SrPdAg4 (P-6m2)
functional: DFT (r2SCAN)
unscreened Drude plasma frequency ħω_p: 5.59 eV
lowest of the three principal unscreened plasma energies: 5.29 eV
lowest plasmon frequency: 6.28 eV
plasmonic quality factor −ε1/ε2 at 633 nm: 1.7
solar-weighted absorptance of an optically thick sample: 30 %
visible light transmission (VLT) through a 10 nm film: 53 %

ZnCoCr4O8 (F-43m)
functional: r2SCAN+U
bulk elastic modulus: 198 GPa